SrY₃ in P-6m2, No. 187 was studied in r²SCAN, where its plasma energy equals 1.68 eV, its rms Fermi velocity ⟨v_F²⟩^(1/2) equals 2.20 ×10⁵ m/s, its product of electrical resistivity ρ and carrier mean free path λ equals 41.6 ×10⁻¹⁶ Ω m², its plasma frequency along the direction where it is lowest equals 1.14 eV, its largest intraband plasma frequency equals 1.90 eV and its product of bulk resistivity and mean free path (ρ0λ) along the optimal axis equals 34.7 ×10⁻¹⁶ Ω m².
Ta₄BP in P4/mcc, No. 124 was studied in r²SCAN, where its plasma energy equals 3.64 eV, its rms Fermi velocity ⟨v_F²⟩^(1/2) equals 4.93 ×10⁵ m/s, its product of electrical resistivity ρ and carrier mean free path λ equals 19.7 ×10⁻¹⁶ Ω m², its plasma frequency along the direction where it is lowest equals 3.24 eV, its largest intraband plasma frequency equals 4.32 eV and its product of bulk resistivity and mean free path (ρ0λ) along the optimal axis equals 15.6 ×10⁻¹⁶ Ω m².